Zr₂TiAg (1 0 0) surface [P4/mmm, no. 123], outermost layer half a plane of TiAg, subsurface 2 Zr; r2SCAN; surface formation energy: 1.81 J/m2
LuWF₆ [Fm3̄m, no. 225]; HSE06; calculated energy gap: 0.00 eV
Sr3Se2S [P-3m1]; r²SCAN and r²SCAN+rVV10; ε(0): 10.2
ZrRhBi [F-43m], at 300 K; r2SCAN; cubic-to-harmonic force ratio in percent at classical thermal displacements: 14; percent 4-phonon contribution to τ⁻¹ of heat-carrying phonons: 4; coherence contribution to lattice thermal conductivity in percent: 0.00
CaHoNi₂As₂ [P6₃/mmc, no. 194], double counting: fixed, bands: r2scan, kelvin: 600; r²SCAN+DMFT at 600 K with no U on the anions and a fixed double counting (remark: 4f levels left out); spectral weight on magnetic ions normalised to the total at the poorer edge of the DMFT energy gap, assigned 0 if there is no gap or a broad band sets it: 0.00 %
Ba3MgRh2O9 [P63/mmc]; r2SCAN; Bader volume averaged over Ba sites: 21.8 Å^3; Bader volume averaged over Mg sites: 4.5 Å^3; Bader volume averaged over Rh sites: 10.0 Å^3; Bader volume averaged over O sites: 12.6 Å^3
Mg₃MnO₂(BO₃)₂ [C2/m, no. 12], at 300 K; r²SCAN+U; median heat-carrier MFP: 38 nm; median v_g of heat-carrying phonons: 4.5 km/s; median lifetime of heat-carrying phonons: 7.6 ps
V₃Re [Fm3̄m, no. 225]; r2SCAN (remark: the magnetic order is undecided); magnetic moment: 0.04 μ_B/atom
AgCuCdGeSe₄ [I4̄, no. 82], Sb dopant on a Ge site (Sb_Ge); r²SCAN+rVV10 with HSE06 band edges; donor level (+/0) above E_v: 0.68 eV; donor level (+/0) below E_c: 0.14 eV
Y3Pt2Ge3 [Cmcm]; r2SCAN; intensity reflection coefficient at 450 nm: 45 %; intensity reflection coefficient at 550 nm: 45 %; intensity reflection coefficient at 633 nm: 49 %; intensity reflection coefficient at 650 nm: 49 %
Y₂(SO₄)₃ [R3̄c, no. 167]; r2SCAN; electronic contribution to the dielectric constant: 2.32; ionic contribution to the dielectric constant: 3.51; RI: 1.52; birefringence δ: 0.017; reflectance R (hν < E_g): 0.043; electronic polarizability: 21.2 Å³ per formula unit
Pd2AgSn [P4/mmm]; MACE-MPA-0 (machine-learned potential); min. optical phonon freq. at Γ (imag. as negative): 88.36 1/cm
ordered KNa₀.₇₅Li₀.₂₅S₀.₅Se₀.₅ [Fmm2, no. 42]; PBEsol; mean high-frequency relative permittivity: 3.808; static refractive index n(0) averaged over directions: 1.951
AuAlSe₂ [Pccm, no. 49]; rVV10 (remark: doubtful); orientationally averaged effective hole mass (harmonic average): 0.343 m₀
C₁₂H₂₂Br₂MgN₁₀O₆ [P1̄, no. 2]; r²SCAN+rVV10; average volume per atom: 10.2 Å³ per atom
RbPrCr₂O₈ [P3̄m1, no. 164]; r2SCAN (remark: 4f levels left out); energy above the ground-state hull: 12 meV per atom; D_calc: 3.24 g/cm³
Ca3Fe2Zr2SiO12 [I41/acd]; HSE06; largest absolute integrated magnetization in any Fe atomic sphere: 3.82 μ_B; largest absolute integrated magnetization in any O atomic sphere: 0.14 μ_B
SrBi₂O₆ [P6₃/mcm, no. 193], electrons in the conduction band; HSE06 + SOC; Seebeck coefficient at 900 K and a carrier concentration of 1e+18 cm⁻³: -536 uV/K; Seebeck coefficient at 900 K and a carrier concentration of 1e+19 cm⁻³: -339 uV/K; Seebeck coefficient at 900 K and a carrier concentration of 1e+20 cm⁻³: -160 uV/K
C15H7N3S2 [P21/m]; r²SCAN+rVV10; S 3p electron count per atom (filled states): 3.6; S 3p-band center vs. VBM (occupied states): -4.41 eV
Y₄C₇ (1 0 2̄) surface [P2₁/c, no. 14]; r2SCAN; work function φ: 3.38 eV
Ti₂RuPd [P4/mmm, no. 123], ruthenium-99 Mössbauer spectra; r2SCAN; Ru IS vs. Ru metal: 0.07 mm/s; Mössbauer quadrupole coupling of ruthenium: -0.28 mm/s; main component V_zz of the EFG tensor at Ru: -3.68 ×10²¹ V/m²; EFG asymmetry parameter η at the Ru site: 0.00
CoNiGa2 [P4/mmm]; r2SCAN; cobalt 3d density of states at the Fermi energy per eV per cobalt atom: 0.39; nickel 3d density of states at the Fermi energy per eV per nickel atom: 0.26; gallium 4s density of states at the Fermi energy per eV per gallium atom: 0.025; gallium 4p density of states at the Fermi energy per eV per gallium atom: 0.15
K₄YAc₃O₈ [R3̄m, no. 166]; r²SCAN shifted to the HSE06 gap; ordinary-ray index of refraction at a wavelength of 589 nm: 1.89; refractive index at 589 nm for light polarized along c: 1.80
MgRuSn₄ [I4/mcm, no. 140]; r2SCAN; a-axis resistivity at 300 K: 79 uOhm cm; resistivity ρ_c at T = 300 K: 15 uOhm cm